{"compound": "Al6PAs4Sb", "space_group": "P3m1", "method": "HISS", "CBM effective mass [m0]": 0.37}
{"compound": "Br7Cs4Np", "space_group": "C2/m, no. 12", "method": "r2SCAN+rVV10", "CBM effective mass [m0]": 9.80}
{"compound": "NaSrZnBi", "space_group": "F-43m", "method": "DFT-HSE06", "CBM effective mass [m0]": 0.19}
{"compound": "C3NH5I", "system": "nanosheet, keeping the C3NH5Br lattice", "method": "DFT-r2SCAN", "remark": "doubtful: two programs disagree under PBEsol", "CBM effective mass [m0]": 5.49}
{"compound": "C4H6FN3Zn", "space_group": "I-42d, no. 122", "method": "r2SCAN+rVV10", "CBM effective mass [m0]": 2.80}
{"compound": "O2Pb", "space_group": "I4/m, no. 87", "method": "DFT-PBEsol", "CBM effective mass [m0]": 0.30}
{"compound": "F6Mg2Sr", "space_group": "P-31m, no. 162", "method": "DFT-PBEsol", "CBM effective mass [m0]": 0.53}
{"compound": "C17H13F3O5S", "space_group": "P-1, no. 2", "method": "TASK", "remark": "doubtful", "CBM effective mass [m0]": 6.59}